Computed values

tetragonal AlInAs2(100) [zincblende (110)] covered by monoclinic InGa3N4(010) [wurtzite (11-20)] was studied in r2SCAN+rVV10, where its work of separation equals 1.50 J/m², its shortest distance across equals 1.83 Å and its interface dipole equals -0.31 eV. Within r2SCAN+rVV10, rhombohedral NaHoS2(10-14) covered by cubic YZn(100) (remark: this method failed a lab check: work of separation) is found to have a work of separation of 1.07 J/m². P4mm PbTiO3(100) on I4mm Pb2ZrTiO6(110) [perovskite (100)] was studied in r2SCAN+rVV10, where its work of separation equals 2.43 J/m², its shortest distance across equals 2.00 Å and its interface dipole equals 0.297 eV. Within r2SCAN+rVV10, Fd-3m ZrW2(111) on F-43m InSb(111)A (remark: this method failed a lab check: work of separation) is found to have a work of separation of 3.05 J/m². trigonal La2O2S(01-11) covered by rock-salt NdTe(100) was studied in r2SCAN+rVV10 (remark: this method failed a lab check: work of separation), where its work of separation equals 0.55 J/m². hexagonal Hf(10-11) covered by hexagonal Zr(10-11), coincidence cell 2 was studied in r2SCAN+rVV10, where its work of separation equals 4.14 J/m², its shortest distance across equals 3.15 Å and its contact potential equals -0.0393 eV. monoclinic Hf2Te(001) covered by orthorhombic BaPd(111) was studied in r2SCAN+rVV10, where its work of separation equals 1.11 J/m², its shortest distance across equals 2.64 Å and its contact potential equals -0.812 eV. F-43m ZnSe(100) on P4/nmm LaSF(001) was studied in r2SCAN+rVV10, where its work of separation equals 0.906 J/m², its shortest distance across equals 2.58 Å and its interface dipole equals 0.301 eV. tetragonal InGaP2(112) [zincblende (110)] covered by C-type Pr2O3(110) was studied in r2SCAN+rVV10, where its work of separation equals 1.47 J/m², its shortest distance across equals 1.91 Å and its interface dipole equals -2.59 eV. Within r2SCAN+rVV10, Pt(001) on top of B-type pentoxide-structured Nb2O5(111) (remark: this method failed a lab check: a work of adhesion's change between two substrates) is found to have a work of separation of 1.07 J/m², a work of adhesion (at most twice the metal's surface energy) of 1.07 J/m² and a contact angle of 125 degrees. Fm-3m ZrC(100) on C2/c SrSiO3(11-1) was studied in r2SCAN+rVV10 (remark: this method failed a lab check: work of separation), where its work of separation equals 0.73 J/m². Os(0001) on TaN(10−11) (ε-TaN structure) was studied in r2SCAN+rVV10, where its work of separation equals 3.95 J/m², its work of adhesion (at most twice the metal's surface energy) equals 3.95 J/m², its contact angle equals 85.1 degrees and its spacing equals 1.73 Å.